Compound; Symmetry; Theory; Constant-volume heat capacity (Cv, 50 K) [J/(mol K)]; Constant-volume heat capacity (Cv, 100 K) [J/(mol K)]; Constant-volume heat capacity (Cv, 200 K) [J/(mol K)]; Constant-volume heat capacity (Cv, 298 K) [J/(mol K)]; Constant-volume heat capacity (Cv, 600 K) [J/(mol K)]; Constant-volume heat capacity (Cv, 1000 K) [J/(mol K)]
CaSi2B2O8; Pnma; r2SCAN; 16; 57; 130; 183; 268; 302